DFT results

Compound & Space group & Theory & Result \\
\hline
trigonal Hf4V3C3Cl8 & No. 164 & r²SCAN & unit cell volume 336.1 Å³; number of formula units Z 1 \\
orthorhombic Rb2H4SeSI2 & No. 25 & r²SCAN & conventional cell volume (10 atoms) 336.4 Å³ \\
tetragonal Ti2Ta2Ru & No. 139 & r²SCAN & volume of the conventional unit cell 163.6 Å³; number of atoms in the cell 10; volume per atom 16.36 Å³ \\
tetragonal Ta2Pd & No. 140 & r²SCAN & unit cell volume 208.1 Å³; number of formula units Z 4 \\
tetragonal Ta7WSi16 & No. 139 & r²SCAN & unit-cell volume 689.3 Å³; number of formula units Z 2 \\
trigonal Ta2NbS6 & No. 162 & rev-vdW-DF2 & cell volume V (Z = 1) 171.7 Å³; volume per atom 19.08 Å³ \\
monoclinic LiCr2O4 & No. 12 & r²SCAN & cell volume (Z = 4) 276.9 Å³; volume per atom 9.890 Å³ \\
SnNb2O6 & C2/c & LAK & volume of the unit cell (36 atoms) 484.2 Å³; volume per atom 13.45 Å³ \\
orthorhombic MgW & No. 65 & SCAN & cell volume (4 atoms) 65.71 Å³; volume per atom 16.43 Å³ \\
hexagonal NaNbSe2 & No. 194 & PET-OMAD-S (machine-learned potential) & unit cell volume 159.9 Å³; number of atoms in the cell 8 \\
hexagonal Cu3BiO4 & No. 194 & rev-vdW-DF2 & cell volume V (Z = 2) 214.6 Å³; volume per atom 13.41 Å³ \\
tetragonal Co4IrPtPd2Si4 & No. 121 & GGA-PBEsol & unit cell volume (24 atoms) 322.1 Å³ \\
monoclinic Sr2ZnNAs & No. 11 & GGA-PBEsol & unit cell volume (Z = 2) 220.0 Å³ \\
tetragonal Ti3RhMnCo & No. 139 & GGA-PBEsol & cell volume V (Z = 4) 317.2 Å³ \\
tetragonal Zr3Al2 & No. 127 & r²SCAN & unit cell volume (10 atoms) 205.3 Å³; volume per atom 20.53 Å³ \\
monoclinic Bi2O3 & - & PET-MAD (a learned potential that was trained on r2SCAN), at its own relaxed structure and not DFT's & volume of the conventional unit cell (20 atoms) 333.4 Å³ \\
rhombohedral Cu2TeCl6 & No. 148 & r2SCAN+D4 & conventional cell volume (hexagonal axes) 646.8 Å³; number of atoms in the cell 27; volume per atom 23.95 Å³ \\
ZrI3 & Pmmn & r²SCAN & cell volume 668.2 Å³; number of formula units Z 4 \\
MnP-type CrP & - & r²SCAN & cell volume 95.85 Å³; number of atoms in the cell 8 \\
monoclinic NaHoCl4 & No. 13 & r2SCAN+rVV10 & unit cell volume (Z = 2) 316.2 Å³ \\
CaCo2GeN & Cmcm & r²SCAN & unit cell volume 270.2 Å³; number of atoms in the cell 20 \\
Cs8In2O7 & P21/c & r2SCAN+rVV10 & unit cell volume 874.5 Å³; number of atoms in the cell 34 \\
trigonal WSeS & No. 164 & r2SCAN+rVV10 & volume of the conventional unit cell 116.2 Å³; number of atoms in the cell 6 \\
rhombohedral BiSbSe2Te & No. 160 & DFT-LDA & unit-cell volume (hexagonal axes) 422.5 Å³; number of atoms in the cell 15 \\